rVV10 run on ZnPSe3 in R-3 finished: conventional cell volume (hexagonal axes, 30 atoms) = 707.7 Å³
optB88-vdW run on Al2GaB3N3As3 in P-62m finished: unit-cell volume (12 atoms) = 196.2 Å³
PBEsol run on Ca8Bi3SbO2 in Amm2 finished: unit-cell volume = 717.4 Å³, number of formula units Z = 2
SCAN+rVV10 run on copper aluminum ditelluride in P-4m2 finished: conventional cell volume = 107.0 Å³, number of formula units Z = 1
vdW-DF3-opt2 run on In2ZrBr6 (indium zirconium bromide) in P-3m1 finished: cell volume (Z = 1) = 287.1 Å³
PBEsol run on Pd2InSb (palladium indium antimonide) in P21/c finished: volume of the conventional unit cell = 304.0 Å³, number of formula units Z = 4
PBEsol run on CoCu2Al intermetallic in R-3m finished: unit-cell volume (hexagonal axes, 12 atoms) = 143.9 Å³
MACE-MPA-0 (machine-learned potential) run on Cd3MnAs2I2 in P3m1 finished: cell volume (Z = 1) = 270.6 Å³
PET-OMAD-S (machine-learned potential) run on Ga4PSb3 in Amm2 finished: unit-cell volume = 419.6 Å³, number of formula units Z = 2, volume per atom = 26.22 Å³
HSE06 run on KNaSr2Cl6 (potassium sodium strontium chloride) in R3 finished: volume of the unit cell (hexagonal axes) = 949.3 Å³, number of formula units Z = 3
r²SCAN run on Te3SeO8 in C2 finished: cell volume = 356.0 Å³, number of formula units Z = 2, volume per atom = 14.83 Å³
r²SCAN run on CsKIn2F6 in R3 finished: conventional cell volume (hexagonal axes) = 590.3 Å³, number of atoms in the cell = 30